Task: estimate the HSE06 + SOC result for SrTeS2 [No. 15].
Answer: undoped Seebeck coefficient with scattering by density of states (900 K) -794 μV/K

Task: estimate the r2SCAN+rVV10 result for P$\bar{4}$m2 AlInP$_{2}$ (100) [zincblende (110)] deposited on P$\bar{4}$m2 Si$_{3}$Ge (112) [diamond structure (110)], lattice match 2.
Answer: work of separation 2.64 J/m², shortest distance across 2.27 Å and interface dipole -0.27 eV

Task: estimate the r2SCAN meta-GGA result for SrCa3IrO6 [C2].
Answer: mean phonon frequency (Sr) 153 cm-1, mean phonon frequency (Ca) 213 cm-1, mean phonon frequency (Ir) 190 cm-1 and mean phonon frequency (O) 382 cm-1

Q: What does r2SCAN+rVV10 give for Bi$_{4}$SiSe$_{7}$ [P$\bar{3}$m1, no. 164]?
A: The distance to the next valence band is 0.10 eV.

Task: estimate the r2SCAN meta-GGA result for AlGa [P$\bar{1}$, no. 2].
Answer: colour CIELAB (L*) 97, colour CIELAB (a*) 0.00, colour CIELAB (b*) 0.00 and colour CIELAB (C*) 0.00

Task: estimate the r2SCAN meta-GGA result for Mg5Rh2 [P63/mmc].
Answer: wavelength (dip in reflectance) 410 nm and reflectance (dip in reflectance) 54 %

Q: What does r2SCAN+U give for V$_{2}$AlO$_{6}$ [P2$_{1}$, no. 4]?
A: The density is 4.33 g/cm³ and the energy above competing phases is 39 meV/atom.

Task: estimate the r2SCAN meta-GGA result for gallium arsenide covered by a-HfO$_{2}$ (remark: a learned potential made the glass; this method failed its lab check).
Answer: insulator density 8.912 g/cm³ and insulator's optical permittivity 4.128

Task: estimate the r2SCAN + SOC result for holes in GaPO3S [P1].
Answer: highest power factor over relaxation time (300 K) 10 ×10¹⁰ W/(m K² s), highest power factor over relaxation time (600 K) 13 ×10¹⁰ W/(m K² s) and highest power factor over relaxation time (900 K) 11 ×10¹⁰ W/(m K² s)

Task: estimate the r2SCAN meta-GGA result for ReVB$_{2}$ [Amm2, no. 38].
Answer: phonon-limited resistivity at 300 K 16.6 μΩ cm

Task: estimate the r2SCAN meta-GGA result for AuNi$_{2}$CoN [P4/mmm, no. 123].
Answer: states at the Fermi level per eV per atom of its element (Co 3d) 0.57, states at the Fermi level per eV per atom of its element (Ni 3d) 0.72, states at the Fermi level per eV per atom of its element (Au 5d) 0.059 and states at the Fermi level per eV per atom of its element (N 2p) 0.20

Q: What does r2SCAN meta-GGA give for EuAs2O6 [P-31m]?
A: The magnetisation is 0.72 T and the spin polarisation at Fermi level is 87 %.

Q: What does r2SCAN meta-GGA give for ScLaGeO$_{5}$ [C2/c, no. 15]?
A: The highest polar longitudinal frequency is 794 cm-1.

Q: What does r2SCAN meta-GGA give for L12 TaIr3 [Pm-3m]?
A: The reflectance (450 nm) is 59 %, the reflectance (550 nm) is 58 %, the reflectance (633 nm) is 53 % and the reflectance (650 nm) is 52 %.

Task: estimate the GW (G0W0 from r2SCAN) result for MoW$_{2}$Se$_{3}$STe$_{2}$ [P1, no. 1] (P1 site ordering, fraction of unlike pairs = 46%).
Answer: computed band gap 1.28 eV

Task: estimate the r2SCAN meta-GGA result for NaOH [Pbcm, no. 57].
Answer: computed band gap 4.33 eV